Simulation summary

Crystal  Symmetry  Method  Result
CdF<sub>6</sub>Pt  R-3  DFT (r2SCAN)  average net Bader charge per Cd atom 1.57 e; average net Bader charge per Pt atom 2.06 e; average net Bader charge per F atom -0.61 e
PtSSe  P3m1  r2SCAN+D4  energy per unit area required to peel a layer from the bulk 21.4 meV Å⁻²